| compound | symmetry | case | method | remark | result |
|---|---|---|---|---|---|
| a-Sn-Zn-Ga-Zr-O (cation ratio Sn:Zn:Ga:Zr = 45:21:20:14) | - | - | r2SCAN+rVV10 | a learned potential made the glass | vibrational specific heat (harmonic, T = 500 K) 0.497 kJ/(kg K); vibrational specific heat (harmonic, T = 600 K) 0.513 kJ/(kg K) |
| PdSiS3 | C2/m | - | r2SCAN+rVV10 | - | single-crystal elastic constant C46 2.0 GPa |
| (0001) glaserite-type Cs1.5Na0.5MoO4 surface | - | terminated by half a plane of Na, with Cs beneath, from the bulk band edges | r²SCAN | - | E_vac − E_VBM 5.29 eV |
| cubic Ni2Sc2O7 (nickel scandium oxide) | Fd-3m, no. 227 | v_O center, Wyckoff position 48f (0.34, 0.12, 0.12) | r2SCAN with HSE06 band edges | - | transition level ε(2+/+) measured from the VBM 0.96 eV; transition level ε(2+/+) measured down from the CBM 1.04 eV; transition level ε(+/0) measured from the VBM 1.09 eV; donor ionization energy (+/0) 0.91 eV |
| monoclinic Bi1 Ge1 K1 S4 | P21/c, no. 14 | - | r2SCAN+rVV10 | - | √⟨u_a²⟩ of K at 298 K 0.173 Å; root-mean-square displacement of potassium atoms along b at 298 K 0.194 Å; u_rms,∥c(K, 298 K) 0.136 Å; √⟨u_a²⟩ of Bi at 298 K 0.108 Å; root-mean-square displacement of bismuth atoms along b at 298 K 0.136 Å; u_rms,∥c(Bi, 298 K) 0.138 Å |
| P42/mnm RuO2(100) on R-3m Bi2Te3(0001) | - | - | r2SCAN+rVV10 | - | shortest film–substrate distance 2.99 Å; interface dipole potential 0.61 eV |
| film of P21/c Ba2Bi2O5(011) on Fm-3m RbH(100) | - | - | r2SCAN+rVV10 | - | interface separation energy 0.37 J m-2; shortest film–substrate distance 2.67 Å; interface dipole potential 0.36 eV |
| trigonal Ca1 Cl1 Mg1 P1 | P-3m1, no. 164 | - | HSE06 | - | calculated smallest direct band-gap energy Eg,dir 3.54 eV; density ρ 2.10 g/cc; energy relative to the most stable decomposition products 10 meV per atom |
| orthorhombic Sc3S4 (scandium sulfide) | Cmmm, no. 65 | - | r²SCAN | - | resistivity × MFP, worst axis 27.3 ×10⁻¹⁶ Ω m² |
| hexagonal intermetallic Mg3HfZr3 | P63/m, no. 176 | - | r²SCAN | - | optical absorption per unit volume of a small spherical particle in water between 400 and 700 nm 13 μm²/μm³; optical absorption per unit volume of a small spherical particle in water between 700 and 1350 nm 4.7 μm²/μm³ |
| (010) orthorhombic intermetallic SrPdIn4 surface | Cmcm, no. 63 | terminated by half a plane of In, with In beneath | r²SCAN | - | vacuum work function 4.03 eV |
| orthorhombic intermetallic YMnAl | Imma, no. 74 | - | r²SCAN | - | principal EFG component Vzz at the Y site -2.80 ×10²¹ V/m²; electric field gradient asymmetry η at the yttrium nucleus 0.68; principal EFG component Vzz at the Mn site 1.15 ×10²¹ V/m²; electric field gradient asymmetry η at the manganese nucleus 0.59; abs(CQ) for Mn 9.17 MHz; highest pure quadrupole resonance frequency of manganese 2.60 MHz |